Computed values

orthorhombic antiperovskite Ba3GeO | r2SCAN+rVV10 | Cv (T = 50 K): 64.0 J/(mol K) | Cv (T = 100 K): 97.0 J/(mol K) | Cv (T = 200 K): 115.5 J/(mol K) | Cv (T = 298 K): 120.5 J/(mol K) | Cv (T = 600 K): 123.5 J/(mol K) | Cv (T = 1000 K): 124.5 J/(mol K)
CuAl2-type iron distannide (FeSn2) | PBEsol+DMFT | γ: 42.75 mJ/(mol K²)
Sc2VFe5B2 (P4/mbm, tetragonal) | r²SCAN | E_hull: 208 meV per atom | cohesive energy Ec: 5.03 eV atom⁻¹ | density of states at the Fermi level: 0.58 per eV per atom | Sommerfeld constant without mass enhancement: 13.7 mJ/(mol K²) | D_calc: 6.17 g/cc
CoMn2SiO4 (Cm) | r2SCAN+U | lattice vibrational entropy at 50 K: 13.6 J/(mol K) | lattice vibrational entropy at 100 K: 48.0 J/(mol K) | lattice vibrational entropy at 200 K: 117.6 J/(mol K) | lattice vibrational entropy at 298 K: 173.6 J/(mol K) | lattice vibrational entropy at 600 K: 292.0 J/(mol K) | lattice vibrational entropy at 1000 K: 388.8 J/(mol K)
C6H6AgClO4 (Cmcm, orthorhombic) | r2SCAN+rVV10 | Cv (T = 50 K): 68 J/(mol K) | Cv (T = 100 K): 104 J/(mol K) | Cv (T = 200 K): 149 J/(mol K) | Cv (T = 298 K): 196 J/(mol K) | Cv (T = 600 K): 302 J/(mol K) | Cv (T = 1000 K): 367 J/(mol K)
a-Ge23As18Se41Te18 | r2SCAN+rVV10 (remark: a learned potential made the glass) | phonon entropy Sph (T = 300 K): 5.03 k_B per atom | vibrational zero-point energy: 26.0 meV per atom
Y3In3HfSe8 (R-3m, rhombohedral) | r2SCAN+rVV10 | lattice vibrational entropy at 50 K: 111 J/(mol K) | lattice vibrational entropy at 100 K: 274 J/(mol K) | lattice vibrational entropy at 200 K: 499 J/(mol K) | lattice vibrational entropy at 298 K: 642 J/(mol K) | lattice vibrational entropy at 600 K: 898 J/(mol K) | lattice vibrational entropy at 1000 K: 1089 J/(mol K)
BaSn2O5 (Pbam, orthorhombic) | PET-MAD, harmonic, on a structure that the potential relaxed and DFT didn't | first phononic band gap edge ratio from a machine-learned interatomic potential (upper/lower, 1 when there is no gap): 1 | EZP (ML potential): 61.5 meV per atom | MLIP vibrational entropy S_vib at 298 K: 170.4 J/(mol K)